Simulation summary

r²SCAN run on Ac₂O₂(SO₄) [C2/c, #15] finished: volume of the unit cell (36 atoms) = 542.2 Å³
MACE-MPA-0 (machine-learned potential) run on SnSiGe₂O₈ [C2/c, #15] finished: cell volume V (48 atoms) = 477.0 Å³
r²SCAN run on LiDyPd6O8 [Pm-3] finished: cell volume V (16 atoms) = 188.5 Å³
GGA-PBEsol run on Sc3HfIrPt3BiSb3 [R3m] finished: unit-cell volume (hexagonal axes) = 762.8 Å³, number of atoms in the cell = 36
r²SCAN run on PdAl2Se4 [I-42m] finished: volume of the unit cell (14 atoms) = 335.2 Å³
r²SCAN+U+rVV10 run on CoMoTeO6 [P21212] finished: unit cell volume (18 atoms) = 231.1 Å³, volume per atom = 12.84 Å³
r²SCAN run on Ga₆Sn [P4/nbm, #125] finished: unit cell volume = 274.2 Å³, number of atoms in the cell = 14, volume per atom = 19.59 Å³
r²SCAN run on Pt3Al2Si4 [P-3m1] finished: volume of the conventional unit cell = 145.4 Å³, number of formula units Z = 1
revPBE run on CaO finished: unit-cell volume = 115.2 Å³, number of formula units Z = 4
r²SCAN run on PrPdHg [P6̄2m, #189] finished: unit cell volume (Z = 3) = 208.4 Å³
GGA-PBEsol run on Pb2SbVO6 [Amm2] finished: volume of the unit cell (Z = 2) = 257.8 Å³
RPBE run on PtCuAl [F-43m] finished: volume of the conventional unit cell (12 atoms) = 196.7 Å³
HSE run on kesterite Cu2ZnSnSe4 [I-4] finished: unit cell volume = 375.1 Å³, number of atoms in the cell = 16
vdW-DF2 run on YHfRuAg [P4mm, #99] finished: volume of the conventional unit cell (Z = 1) = 86.44 Å³
HSE run on NiAuSn [I4/mmm, #139] finished: conventional cell volume (Z = 4) = 206.8 Å³, volume per atom = 17.23 Å³
r²SCAN run on CaLaCuSe₃ [P2₁/m, #11] finished: volume of the unit cell (12 atoms) = 313.4 Å³
SevenNet-l3i5 (machine-learned potential) run on Ga₅As₃Sb₂ [I4̄m2, #119] finished: unit-cell volume = 520.2 Å³, number of formula units Z = 2
r²SCAN+rVV10 run on CdOH [C2/m] finished: volume of the unit cell (Z = 4) = 160.0 Å³
GGA-PBE run on CoFe2O4 [F-43m] finished: unit cell volume (56 atoms) = 588.0 Å³, volume per atom = 10.50 Å³
GGA-PBEsol run on BaIn₃ [Pm3̄m, #221] finished: unit cell volume (Z = 1) = 118.4 Å³
r²SCAN run on Rb₂Au₇As₄ [C2, #5] finished: unit cell volume = 718.4 Å³, number of formula units Z = 2
PET-OMat-S (machine-learned potential) run on NaSb [P2₁/c, #14] finished: cell volume = 489.8 Å³, number of atoms in the cell = 16, volume per atom = 30.62 Å³
GGA-PBE run on Cs₂Mn₃GeP₄ [C222, #21] finished: cell volume V = 469.2 Å³, number of atoms in the cell = 20
GGA-PBE run on KLi₂AuO₂ [Imm2, #44] finished: volume of the unit cell = 192.3 Å³, number of formula units Z = 2, volume per atom = 16.03 Å³